orthorhombic TiCo3Ni2 (space group Amm2)
functional: DFT-PBEsol
cell volume (Z = 2): 131.9 Å³

orthorhombic Rh3Cu2Ag2 (space group Cmcm)
functional: MACE-MPA-0 (machine-learned potential)
cell volume (Z = 4): 413.7 Å³

TaNbN2 (space group P-6)
functional: DFT-PBE
cell volume (12 atoms): 138.0 Å³
volume per atom: 11.50 Å³

GaAlSb2 (space group P2/m)
functional: PET-OMAD-S (machine-learned potential)
cell volume: 234.3 Å³
number of formula units Z: 2